Compound & Symmetry & System & Theory & Average yttrium–oxygen nearest-neighbour (NN) separation [Å] & Average scandium–oxygen nearest-neighbour (NN) separation [Å] \\
\hline
Sc₀.₇₅Y₀.₂₅VO₄ & I4₁/a, tetragonal & random solid solution & r²SCAN & 2.33 & 2.24 \\